Computed values

formula & space group & functional & result \\
\hline
Ge6SSe2Te3 & C2 & PET-OMAD-S (machine-learned potential) & cell volume 572.5 Å³; number of atoms in the cell 24 \\
SnBrCl & Cmmm & PET-MAD-S 1.6 (machine-learned potential) & cell volume 408.8 Å³; number of formula units Z 4; volume per atom 34.06 Å³ \\
Ca$_{2}$SiCO$_{6}$ & R32 & SevenNet-l3i5+D3(BJ) (machine-learned potential) & cell volume (hexagonal axes, Z = 3) 393.8 Å³; volume per atom 13.13 Å³ \\
B2 ScAg & - & LDA & cell volume (Z = 1) 37.19 Å³ \\
cesium erbium oxide CsErO$_{2}$ & R$\bar{3}$m & MACE-MPA-0 (machine-learned potential) & cell volume (hexagonal axes) 221.9 Å³; number of atoms in the cell 12; volume per atom 18.49 Å³ \\
strontium yttrium gold selenide SrYAuSe$_{3}$ & P2$_{1}$/m & PBEsol & cell volume (Z = 2) 300.2 Å³; volume per atom 25.02 Å³ \\
aluminum tantalum oxide AlTaO$_{4}$ & Cmc2$_{1}$ & PBE & cell volume 294.1 Å³; number of atoms in the cell 24 \\
cubic BaFeO$_{3}$ & Pm$\bar{3}$m & PBEsol & cell volume (5 atoms) 58.78 Å³ \\
BiCu3SnS4 & P-42m & r²SCAN+rVV10 & cell volume 197.4 Å³; number of formula units Z 1 \\
MgHgS2 & P3m1 & MS-PBEl & cell volume 198.6 Å³; number of formula units Z 2 \\
intermetallic Y$_{3}$In & Pm$\bar{3}$m & r²SCAN & cell volume 116.0 Å³; number of atoms in the cell 4; volume per atom 28.99 Å³ \\
Ti2CoH2 & I4/mmm & rev-vdW-DF2 & cell volume (Z = 2) 94.19 Å³; volume per atom 9.419 Å³ \\
Li$_{4}$RhIrPd$_{8}$Ag$_{6}$In$_{12}$ & F$\bar{4}$3m & rev-vdW-DF2 & cell volume (Z = 4) 2225 Å³; volume per atom 17.38 Å³ \\
lithium silver tungsten oxide LiAgWO$_{4}$ & I$\bar{4}$ & mBEEF & cell volume 227.0 Å³; number of atoms in the cell 14; volume per atom 16.22 Å³ \\
barium niobium oxide Ba$_{5}$Nb$_{2}$O$_{10}$ & Cmc2$_{1}$ & r²SCAN & cell volume (Z = 4) 1166 Å³ \\
intermetallic Mg$_{4}$PdZn$_{2}$ & R$\bar{3}$m & BEEF-vdW & cell volume (hexagonal axes) 407.2 Å³; number of atoms in the cell 21; volume per atom 19.39 Å³ \\
cesium scandium chloride CsScCl$_{4}$ & P4$_{2}$/nmc & PBEsol & cell volume 444.0 Å³; number of atoms in the cell 12; volume per atom 37.00 Å³ \\
Mg$_{2}$SbBr & R$\bar{3}$m & PET-OMat-S (machine-learned potential) & cell volume (hexagonal axes) 325.6 Å³; number of atoms in the cell 12 \\
lanthanum bromide LaBr & P6$_{3}$/mmc & r²SCAN+rVV10 & cell volume 112.2 Å³; number of atoms in the cell 4 \\
Cs$_{2}$BaSnBr$_{2}$Cl$_{4}$ & I4/mmm & PBEsol & cell volume 789.2 Å³; number of atoms in the cell 20 \\
Pt2GeSi & P21/m & PET-OMAD-S (machine-learned potential) & cell volume 124.2 Å³; number of formula units Z 2 \\
indium vanadium fluoride InVF$_{4}$ & C2/c & r²SCAN+U & cell volume (Z = 4) 354.5 Å³; volume per atom 14.77 Å³ \\
Ge$_{4}$WO$_{11}$ & P$\bar{1}$ & r²SCAN & cell volume (32 atoms) 312.6 Å³ \\
RbInTe2 & I4/mcm & r²SCAN+rVV10 & cell volume (16 atoms) 574.6 Å³ \\
NbV3O8 & C2 & r²SCAN+U & cell volume 252.5 Å³; number of formula units Z 2 \\
Tl$_{4}$In$_{4}$I$_{3}$ClBr$_{4}$ & I4mm & MACE-MPA-0 (machine-learned potential) & cell volume 1173 Å³; number of formula units Z 2 \\
vanadium tungsten boride VWB$_{4}$ & Pmma & MACE-MPA-0 (machine-learned potential) & cell volume (12 atoms) 99.79 Å³ \\
Ni2As2S3Se3 & R3 & r²SCAN+rVV10 & cell volume (hexagonal axes) 590.2 Å³; number of atoms in the cell 30 \\
indium aluminum antimonide InAl$_{2}$Sb$_{3}$ & P3m1 & PBEsol & cell volume 184.4 Å³; number of formula units Z 1 \\
In$_{3}$B$_{5}$P$_{6}$As$_{2}$ & R3m & PBEsol & cell volume (hexagonal axes) 762.5 Å³; number of formula units Z 3 \\
RuTaO4 & P21/c & PBEsol & cell volume (12 atoms) 120.7 Å³ \\
SiAs$_{2}$Se$_{7}$ & P6$_{3}$mc & r²SCAN+rVV10 & cell volume (Z = 2) 527.6 Å³ \\